CsNa2VO4 (I-42m)
functional: PET-MAD-S 1.6 (machine-learned potential)
unit-cell volume (Z = 2): 266.0 Å³

Si3Sn (Cm)
functional: PET-OMat-S (machine-learned potential)
cell volume: 380.0 Å³
number of formula units Z: 4
volume per atom: 23.75 Å³

LaRbS3Zn (Cmcm)
functional: r2SCAN+rVV10
cell volume (Z = 4): 661.2 Å³
volume per atom: 27.55 Å³

lithium hexafluoroplatinate(IV) (P42/mnm)
functional: PET-MAD-S 1.6 (machine-learned potential)
unit-cell volume: 195.5 Å³
number of atoms in the cell: 18
volume per atom: 10.86 Å³

La16Ga16O47S (Imm2)
functional: HSE
cell volume: 1912 Å³
number of formula units Z: 2
volume per atom: 11.95 Å³

ordered Ga0.25Al0.75N (P3m1)
functional: PET-OMAD-S (machine-learned potential)
unit-cell volume: 85.59 Å³
number of atoms in the cell: 8

Sc2WN4 (P21/m)
functional: r²SCAN
cell volume (14 atoms): 200.9 Å³

Ag2Al7Cu2In (Fmm2)
functional: PET-OMat-S (machine-learned potential)
unit-cell volume: 869.7 Å³
number of formula units Z: 4
volume per atom: 18.12 Å³